Simulation summary

Formula; Space group; Theory; Result
KTlBa2Br6; R3, no. 146; HSE; "cell volume (hexagonal axes) 1308 Å³; number of atoms in the cell 30; volume per atom 43.60 Å³"
Ga3P2Sb; Imm2; MACE-MPA-0+D3(BJ) (machine-learned potential); "cell volume 272.2 Å³; number of atoms in the cell 12"
Hf2CAs; R3m; PET-MAD-S 1.6 (machine-learned potential); volume of the unit cell (hexagonal axes, Z = 3) 188.3 Å³
AgCdInS3; I-42d; r2SCAN+rVV10; "volume of the unit cell 1176 Å³; number of formula units Z 8; volume per atom 24.49 Å³"